First-principles data

compound & space group & functional & width of hyperbolic range [eV] & mean interband ε2 from 800 to 2500 nm \\
\hline
Ca-Au-Ga-Sn compound Ca2Au4Ga3Sn & P-4m2 & r²SCAN & 0.00 & 38 \\